| Compound | Symmetry | Functional | c-axis hole effective mass [m_e] | Effective hole mass parallel to b [m_e] | Effective mass of holes in the a direction [m_e] |
|---|---|---|---|---|---|
| AgCrF4 (silver chromium fluoride) | No. 53 | r²SCAN+U | 5.7 | 7.9 | 14 |